Crystal & Symmetry & Case & Theory & Result \\
\hline
tetragonal ordered Hg$_{0.5}$Zn$_{0.5}$Te & I$\bar{4}$2d & - & AMSET without the carriers' screening of phonons (r2SCAN's bands fitted to HSE06's, with spin-orbit coupling) & thermoelectric power from AMSET for 10¹⁹ electrons/cm³ at 900 K -136 μV K⁻¹; electron POP scattering rate at 900 K (undoped crystal) 78.3 per ps; relative contribution of polar optical phonons to electron scattering in the pure crystal at 900 K 94 % \\
rhombohedral PbSb$_2$Te$_4$ & R$\bar{3}$m & temperature: 900, carriers: electrons, doping: 19 & AMSET, without screening, in r2SCAN with spin-orbit coupling & thermoelectric power from AMSET for 10¹⁹ electrons/cm³ at 900 K -120 μV K⁻¹ \\
monoclinic tristrontium aluminate & C2/c & temperature: 900, bands: hse06, carriers: electrons, doping: 19 & AMSET without the carriers' screening of phonons (r2SCAN's bands fitted to HSE06's, with spin-orbit coupling) & thermoelectric power from AMSET for 10¹⁹ electrons/cm³ at 900 K -315 μV K⁻¹; AMSET-calculated power factor (PF) at 900 K, maximised over electron concentration 1.7 μW/(cm K²); AMSET power factor at 900 K and optimal electron doping along the most favourable axis 1.9 μW/(cm K²); AMSET n-type PF_best/PF_worst at 900 K and the optimal doping for the best axis 1.4; zT_max (n-type, 900 K, assumed κ$_{lat}$) 0.13 \\